{"formula": "Si: silicon with 1 B and 2 O added, and 2 Si removed, in charge state −1, structure 7a01de", "xc": "PBEsol", "net change in energy since the start [eV]": 0.19}